Computed values

[r2SCAN] RbBa2Ge2Cl [Cmmm]: volume of the conventional unit cell (Z = 2) = 424.1 Å³
[PBE] Ba2SrIrO6 [Fm-3m, no. 225]: cell volume V = 646.9 Å³, number of atoms in the cell = 40
[r2SCAN] Hf3V2Ga6 [Pmmn, no. 59]: unit cell volume (Z = 2) = 367.4 Å³
[rSCAN] cubic perovskite SrNbO3 [Pm-3m]: conventional cell volume (5 atoms) = 65.61 Å³, volume per atom = 13.12 Å³
[GFN1-xTB (tight binding)] InN [P-6m2, no. 187] (remark: doubtful: it relaxed to a cell whose proportions differ from the given one's by over 8%): cell volume (4 atoms) = 67.08 Å³, volume per atom = 16.77 Å³
[MACE-MPA-0 (machine-learned potential)] cubic AlSb: unit cell volume = 239.3 Å³, number of atoms in the cell = 8, volume per atom = 29.91 Å³
[r2SCAN] CrRuRh2 [I4/mmm]: cell volume = 108.6 Å³, number of formula units Z = 2
[PET-MAD-S 1.6+D3(BJ) (machine-learned potential)] HfCl4 [P2/c, no. 13]: cell volume V (10 atoms) = 272.2 Å³
[PBE] SbFeO3 [R3c, no. 161]: unit cell volume (hexagonal axes) = 401.5 Å³, number of formula units Z = 6, volume per atom = 13.38 Å³
[r2SCAN] B2NAs [P-4m2, no. 115]: unit cell volume (Z = 1) = 38.28 Å³
[r2SCAN] Sc3SiO [P4/mbm, no. 127]: unit cell volume (Z = 2) = 160.3 Å³
[PET-OMat-S (machine-learned potential)] Mn2Fe2CoNi3 [Fmmm, no. 69] (remark: doubtful: the cells may differ in a second way, such as a distortion that only some of them made, so their differences needn't come from the stated change): cell volume V (32 atoms) = 350.4 Å³
[MACE-MPA-0 (machine-learned potential)] PdIn [Pm-3m, no. 221]: unit cell volume (2 atoms) = 35.67 Å³
[PBEsol] TiSiCSn [R3m]: conventional cell volume (hexagonal axes) = 208.1 Å³, number of formula units Z = 3
[r2SCAN+rVV10] GeS2 [Cc]: unit cell volume (Z = 8) = 591.4 Å³
[PET-OMat-S (machine-learned potential)] MgRuSn4 [I4/mcm, no. 140]: unit cell volume = 534.8 Å³, number of formula units Z = 4